DFT results

Compound; Space group; Functional; Result
Y2GeI2; R-3m; PBE; "unit cell volume (hexagonal axes, 15 atoms) 539.4 Å³; volume per atom 35.96 Å³"
WCoCu4; F-43m; HSE06; unit cell volume (Z = 4) 299.8 Å³
C38-type manganese aluminum germanide; -; LDA; "unit cell volume 84.27 Å³; number of atoms in the cell 6"
CsNa2TaS4 (cesium sodium tantalum sulfide); I-42m; HSE06; "unit cell volume (16 atoms) 478.9 Å³; volume per atom 29.93 Å³"